First-principles data

TaNb3C4 in Pm-3m, #221 by PBEsol -> enthalpy of formation -0.65 eV per atom
antifluorite Be2C by PET-OMAD-S (machine-learned potential) -> κ_l,avg (300 K) 106.0 W/m·K, average κ_L at 300 K (isotopically pure) 107.4 W/m·K; vs lab value: thermal conductivity = 21 W/(m K) (cubic, 293 K)
AgAlCl5 in C2/m, kelvin: 600 by PBEsol+DMFT on the frontier bands at 600 K, paramagnetic -> paramagnetic DMFT energy gap in a low-energy model of the frontier bands 3.1 eV, long-lived local moment along one axis from paramagnetic DMFT on the frontier bands 1 Bohr magnetons, instantaneous local magnetic moment along one axis from DMFT on the frontier bands 1 Bohr magnetons
K6AgO2Cl in P4/mmm, #123 by PBEsol, harmonic -> lowest zone-centre optic phonon wavenumber calculated with PBEsol (negative when imaginary) -10 cm⁻¹, PBEsol wavenumber of the highest mode at q = 0 with no LO-TO correction 311 cm⁻¹, lowest phonon frequency at cell-doubling q-points (PBEsol, negative if imaginary) -40 cm⁻¹, PBEsol frequency of the most unstable phonon mode (negative, or 0 if no mode is unstable) -40 cm⁻¹, maximum lattice vibrational frequency at the PBEsol level 315 cm⁻¹